{"formula": "F2 Se1 W1", "sg": "P3, no. 143", "xc": "r2SCAN+U+rVV10", "remark": "the magnetic order is undecided", "largest atomic moment [μB]": 1.51, "magnetisation [T]": 0.06}
{"formula": "Co1 Dy3 O6", "sg": "Cmc2₁, no. 36", "xc": "r2SCAN+U", "remark": "4f moments left out", "largest atomic moment [μB]": 2.78, "magnetisation [T]": 0.35, "lead of parallel spins over the best other order [meV per magnetic atom]": 1}